InAlP2 (P-4m2), +0.8% uniaxial strain along [110]; GFN1-xTB (tight binding); mean atomic volume 24 A^3/atom
Sc2AlInO6 (R3); MACE-MPA-0 (machine-learned potential); mean atomic volume 11 A^3/atom
Li9Ge2 (P-1); r2SCAN meta-GGA; mean atomic volume 16 A^3/atom
La2ScCl9 (P63); HSE06 hybrid DFT; mean atomic volume 33 A^3/atom
TiSiC2 (R3m), +1.5% biaxial strain in the (0001) plane; GGA-PBEsol; mean atomic volume 12 A^3/atom
Cu2Al3 (P-3m1), -1% biaxial strain in the (0001) plane; r2SCAN meta-GGA; mean atomic volume 14 A^3/atom
Li3OsO4 (I4/mmm); r2SCAN meta-GGA; mean atomic volume 9 A^3/atom
Zr4P3 (R-3m); r2SCAN+rVV10; mean atomic volume 20 A^3/atom